SrEuNI (space group C2/m) by r2SCAN → volumetric mass density 6.07 g/cm^3, cohesion energy 3.84 eV atom⁻¹, density of states at the Fermi energy 0.14 per eV per atom
AgRb2AsSe4 (space group I-42m) by r2SCAN+rVV10 → volumetric mass density 4.80 g/cm^3, E_hull (compound itself excluded from the hull) 29 meV per atom, cohesion energy 3.01 eV atom⁻¹